Calculated properties

Task: estimate the PET-OMat-S+D3(BJ) (machine-learned potential) result for MoSeTe (P63mc).
Answer: cell volume 130.7 Å³ and number of atoms in the cell 6

Task: estimate the PBEsol result for TiLaC (Pmmn, no. 59).
Answer: unit cell volume 119.9 Å³, number of atoms in the cell 6 and volume per atom 19.99 Å³

Q: What does MACE-MPA-0 (machine-learned potential) give for CuS (P42/mmc)?
A: The volume of the conventional unit cell (Z = 2) is 72.10 Å³ and the volume per atom is 18.02 Å³.

Task: estimate the PET-OMat-S (machine-learned potential) result for C16 Zr2Ni (I4/mcm).
Answer: unit cell volume 221.4 Å³, number of formula units Z 4 and volume per atom 18.45 Å³

Task: estimate the PET-OMat-S (machine-learned potential) result for ordered Mg0.5Hg0.5S0.75Se0.25 (R3m, no. 160).
Answer: conventional cell volume (hexagonal axes, 24 atoms) 620.2 Å³ and volume per atom 25.84 Å³

Q: What does PET-OMat-S (machine-learned potential) give for Fe4N (P-43m, no. 215)?
A: The volume of the conventional unit cell is 54.72 Å³ and the number of atoms in the cell is 5.

Task: estimate the r2SCAN+rVV10 result for Ga2MgTe4 (Pmn2_1, no. 31).
Answer: volume of the unit cell (Z = 2) 444.2 Å³

Q: What does SevenNet-0 (machine-learned potential) give for Ca2SrBa3O6 (P-62m, no. 189)?
A: The cell volume is 221.5 Å³ and the number of atoms in the cell is 12.

Q: What does MACE-MPA-0 (machine-learned potential) give for Sn4MnTe4Se (I4, no. 79)?
A: The unit cell volume (Z = 2) is 608.2 Å³ and the volume per atom is 30.41 Å³.

Q: What does PET-MAD-S 1.6 (machine-learned potential) give for ordered Hf0.5Ti0.5N (P-3m1, no. 164)?
A: The unit cell volume (12 atoms) is 127.1 Å³.

Task: estimate the PBEsol result for Ta2MoHg (Fm-3m).
Answer: volume of the conventional unit cell 279.8 Å³, number of formula units Z 4 and volume per atom 17.49 Å³

Q: What does GAM give for Ga2AlN3 (C222)?
A: The conventional cell volume is 278.4 Å³, the number of atoms in the cell is 24 and the volume per atom is 11.60 Å³.

Q: What does PBEsol give for FeCoPdMn (Pmmm)?
A: The unit cell volume (Z = 1) is 47.37 Å³ and the volume per atom is 11.84 Å³.

Task: estimate the PBEsol result for Zn3CdTe4 (P-4m2, no. 115).
Answer: cell volume 234.1 Å³ and number of formula units Z 1

Q: What does r2SCAN+rVV10 give for NdRbTe2 (R-3m, no. 166)?
A: The unit cell volume (hexagonal axes) is 466.2 Å³, the number of atoms in the cell is 12 and the volume per atom is 38.85 Å³.

Task: estimate the r2SCAN result for KThO5As (C2/c, no. 15).
Answer: cell volume 557.8 Å³, number of atoms in the cell 32 and volume per atom 17.43 Å³